With r2SCAN+rVV10, we obtain for tetragonal CuGeOS (P4/nmm) a volume of the unit cell (8 atoms) of 141.5 Å³.
Calculations on cubic magnesium cadmium sulfide (Mg3CdS4) (P-43m) with PBEsol yield a volume of the conventional unit cell of 184.4 Å³ and a number of formula units Z of 1.
With MACE-MPA-0 (machine-learned potential), we obtain for spinel CdGa2O4 (Fd-3m) a unit cell volume (Z = 8) of 664.8 Å³.
Calculations on monoclinic magnesium zirconium telluride (MgZr4Te8) (C2/m) with r2SCAN+rVV10 yield a unit cell volume of 764.4 Å³ and a number of atoms in the cell of 26.
With r2SCAN, we obtain for MnFe3Pd5 (C2) a cell volume V of 254.3 Å³ and a number of atoms in the cell of 18.
With HSE06+D3, we obtain for MnP-type IrSi (Pnma) a unit cell volume (Z = 4) of 107.2 Å³ and a volume per atom of 13.40 Å³.
Calculations on tetragonal WRu2 intermetallic (I4_1/amd) with PBEsol yield a unit cell volume of 339.6 Å³ and a number of atoms in the cell of 24.
With r2SCAN, we obtain for Ba4SrZn (P4/mmm) a unit cell volume (6 atoms) of 321.6 Å³.
With PBEsol, we obtain for trigonal magnesium zinc sulfide (MgZn3S4) (P3m1) a unit cell volume of 160.1 Å³ and a number of formula units Z of 1.
With PBEsol, we obtain for PbCdS2 (Cm) a conventional cell volume (24 atoms) of 541.7 Å³.
Calculations on monoclinic vanadium sulfide (V3S4) (C2/m) with PBEsol (remark: not the ground state) yield a unit-cell volume of 205.2 Å³ and a number of atoms in the cell of 14.
Calculations on tetragonal cadmium tin selenide (CdSn3Se4) (P4/mmm) with r2SCAN yield a unit cell volume (Z = 1) of 210.0 Å³.